Formula  Symmetry  Case  Theory  Remark  Result
K4BeP2  R-3m  interstitial K, in the growth that favours it most  r2SCAN+rVV10 with HSE06 band edges  -  formation energy at the VBM for charge state +1 -1.25 eV; formation energy at the VBM for charge state 0 0.55 eV
InMg<sub>2</sub>N<sub>4</sub>Sb  Pmn2<sub>1</sub>, #31  substitutional Sn on the In site, assuming phase equilibrium with the bulk decomposition products  r2SCAN with HSE06 band edges  -  formation energy at the VBM for charge state +1 -1.58 eV; formation energy at the VBM for charge state 0 0.63 eV
double perovskite InO<sub>6</sub>Sr<sub>2</sub>Ta  -  vacant O site, 4e site, x = 0.33, y = 0.23, z = 0.04, in the growth limit that most favours the defect  r2SCAN with HSE06 band edges  further charges may be stable  formation energy at the VBM for charge state +2 -4.49 eV; formation energy at the VBM for charge state +1 -1.35 eV; formation energy at the VBM for charge state 0 1.88 eV
Hf3ZrO8  P-1  Hf vacancy, site 2i at 0.22 0.21 0.48, in the growth that favours it most  r2SCAN with HSE06 band edges  further charges may be stable  formation energy at the VBM for charge state +2 5.84 eV; formation energy at the VBM for charge state +1 5.67 eV; formation energy at the VBM for charge state 0 6.45 eV; formation energy at the VBM for charge state -1 8.31 eV; formation energy at the VBM for charge state -2 10.38 eV; formation energy at the VBM for charge state -3 11.94 eV
2H delafossite silver cobalt oxide  -  vacant Co site, at the chemical potential limit most favorable to the defect  r2SCAN with HSE06 band edges  -  formation energy at the VBM for charge state -3 9.39 eV
SrCa2Te3  Immm  N on Te's site, site 4j at 0.5 0 0.17, in the growth that favours it most  r2SCAN+rVV10 with HSE06 band edges  -  formation energy at the VBM for charge state +2 2.33 eV; formation energy at the VBM for charge state 0 2.77 eV; formation energy at the VBM for charge state -1 3.31 eV
F<sub>7</sub>PSn  P1, #1  F self-interstitial, at the chemical potential limit most favorable to the defect  r2SCAN+rVV10 with HSE06 band edges  -  formation energy at the VBM for charge state +1 -0.93 eV; formation energy at the VBM for charge state 0 2.09 eV; formation energy at the VBM for charge state -1 4.61 eV
Ag2GaAlSe4  I-4  Ga on Al's site, in the growth that favours it most  r2SCAN+rVV10 with HSE06 band edges  -  formation energy at the VBM for charge state 0 0.01 eV
silver tantalate  R-3c, #167  substitutional vanadium on the Ta site, assuming phase equilibrium with the bulk decomposition products  r2SCAN with HSE06 band edges  further charges may be stable  formation energy at the VBM for charge state -1 3.42 eV
Cd<sub>2</sub>MgS<sub>3</sub>  Imm2, #44  S self-interstitial, at the chemical potential limit most favorable to the defect  r2SCAN with HSE06 band edges  -  formation energy at the VBM for charge state +3 1.17 eV; formation energy at the VBM for charge state +2 0.98 eV; formation energy at the VBM for charge state +1 0.87 eV; formation energy at the VBM for charge state 0 1.53 eV; formation energy at the VBM for charge state -1 4.79 eV; formation energy at the VBM for charge state -2 7.46 eV
C<sub>10</sub>H<sub>10</sub>N<sub>2</sub>S<sub>6</sub>Zn  C2/c, #15  vacant Zn site, assuming phase equilibrium with the bulk decomposition products  r2SCAN+rVV10 with HSE06 band edges  further charges may be stable  formation energy at the VBM for charge state +1 0.98 eV; formation energy at the VBM for charge state 0 0.86 eV; formation energy at the VBM for charge state -1 3.68 eV; formation energy at the VBM for charge state -2 6.72 eV
AgCd<sub>2</sub>InSe<sub>4</sub>  I-42m, #121  vacant Cd site, at the chemical potential limit most favorable to the defect  r2SCAN+rVV10 with HSE06 band edges  further charges may be stable  formation energy at the VBM for charge state +2 1.95 eV; formation energy at the VBM for charge state -1 2.07 eV; formation energy at the VBM for charge state -2 2.74 eV
orthorhombic dicalcium silicide  -  vacant Ca site, Wyckoff 4c, x = 0.02, y = 0.25, z = 0.18, in the chemical potential limit that most favors the defect  r2SCAN with HSE06 band edges  -  formation energy at the VBM for charge state +2 2.77 eV; formation energy at the VBM for charge state 0 2.25 eV; formation energy at the VBM for charge state -1 2.26 eV; formation energy at the VBM for charge state -2 2.31 eV
Ba2Ti4O9F2  C2/m  S on F's site, in the growth that favours it most  r2SCAN with HSE06 band edges  further charges may be stable  formation energy at the VBM for charge state +3 -4.38 eV; formation energy at the VBM for charge state +2 -1.77 eV; formation energy at the VBM for charge state 0 3.36 eV; formation energy at the VBM for charge state -1 5.69 eV
H-type lanthanum disilicate  -  La self-interstitial, at the chemical potential limit most favorable to the defect  r2SCAN with HSE06 band edges  further charges may be stable  formation energy at the VBM for charge state +3 -6.79 eV; formation energy at the VBM for charge state +2 -2.20 eV; formation energy at the VBM for charge state +1 2.50 eV
Cd<sub>2</sub>MgSSe<sub>2</sub>  Cmc2<sub>1</sub>, #36  substitutional Pm on the Cd site, at the chemical potential limit most favorable to the defect  r2SCAN+rVV10 with HSE06 band edges  -  formation energy at the VBM for charge state +1 -0.76 eV; formation energy at the VBM for charge state 0 1.67 eV; formation energy at the VBM for charge state -1 4.85 eV
Sr3SiO  Pnma  Cl on O's site, in the growth that favours it most  r2SCAN+rVV10 with HSE06 band edges  further charges may be stable  formation energy at the VBM for charge state 0 1.77 eV
BiO<sub>8</sub>P<sub>2</sub>Y  I-4m2, #119  Y self-interstitial, at the chemical potential limit most favorable to the defect  r2SCAN with HSE06 band edges  -  formation energy at the VBM for charge state +3 -2.33 eV
Dy(IO3)3  P21/c  Ca on Dy's site, in equilibrium with the phases into which the crystal would decompose  r2SCAN with HSE06 band edges  -  formation energy at the VBM for charge state +1 1.22 eV; formation energy at the VBM for charge state 0 1.59 eV; formation energy at the VBM for charge state -1 2.85 eV
BeSeO<sub>3</sub>·H<sub>2</sub>O  P2<sub>1</sub>2<sub>1</sub>2<sub>1</sub>, #19  substitutional Ga on the Be site, at the chemical potential limit most favorable to the defect  r2SCAN with HSE06 band edges  further charges may be stable  formation energy at the VBM for charge state +1 -1.55 eV; formation energy at the VBM for charge state 0 2.82 eV; formation energy at the VBM for charge state -1 6.42 eV
α-quartz silica  P3<sub>2</sub>21, #154  interstitial Ag, at the chemical potential limit most favorable to the defect  r2SCAN with HSE06 band edges  further charges may be stable  formation energy at the VBM for charge state +2 -1.63 eV; formation energy at the VBM for charge state +1 -1.14 eV; formation energy at the VBM for charge state 0 4.89 eV; formation energy at the VBM for charge state -1 10.84 eV
ilmenite-type TiSnO3  R-3  O vacancy, in the growth that favours it most  r2SCAN+rVV10 with HSE06 band edges  further charges may be stable  formation energy at the VBM for charge state +2 0.81 eV; formation energy at the VBM for charge state +1 1.35 eV; formation energy at the VBM for charge state 0 2.31 eV
BiPSr<sub>2</sub>Zn  P2<sub>1</sub>/m, #11  substitutional O on the P site, at the chemical potential limit most favorable to the defect  r2SCAN+rVV10 with HSE06 band edges  -  formation energy at the VBM for charge state +1 1.23 eV; formation energy at the VBM for charge state 0 1.64 eV; formation energy at the VBM for charge state -1 2.24 eV
O<sub>5</sub>PdSr<sub>2</sub>Zn  Cmc2<sub>1</sub>, #36  substitutional Al on the Zn site, assuming phase equilibrium with the bulk decomposition products  r2SCAN with HSE06 band edges  further charges may be stable  formation energy at the VBM for charge state +1 -1.05 eV